When Rb3FeS3 (space group Cmce) is calculated with r²SCAN+rVV10 shifted to the HSE06 gap, the n_a(589 nm) is 2.19, the index of refraction for b-polarized light (589 nm) is 2.04 and the RI at 589 nm (along c) is 2.09. When monoclinic C₆H₇Br₂NO (space group P2₁/c, No. 14) is calculated with r²SCAN+rVV10 shifted to the HSE06 gap, the refractive index at 32° from [001] at a wavelength of 589 nm is 1.61, the index of refraction for b-polarized light (589 nm) is 1.72 and the n (λ = 589 nm, E at 50° to a) is 1.79. When monoclinic K₂YNpTe₄ (space group P2/m, No. 10) is calculated with r²SCAN+rVV10 shifted to the HSE06 gap, the refractive index at 589 nm for light polarized nearly perpendicular to the ab plane is 2.59, the n (λ = 589 nm, E at 6° to a) is 3.02 and the index of refraction for b-polarized light (589 nm) is 3.16. We ran r²SCAN+rVV10 shifted to the HSE06 gap on monoclinic Cu₂HgI₃Cl (space group Cm, No. 8) and found that its n (λ = 589 nm, E at 33° to a) is 2.31, its index of refraction for b-polarized light (589 nm) is 2.73 and its refractive index at 29° from [001] at a wavelength of 589 nm is 2.94.